DFT results

formula  symmetry  method  result
rhombohedral In2 Te3 Tl2  R-3m, no. 166  r2SCAN+rVV10  unit cell volume (hexagonal axes) 751.4 Å³; number of formula units Z 3
SrAu3  R-3m  r2SCAN  unit cell volume (hexagonal axes, Z = 3) 289.2 Å³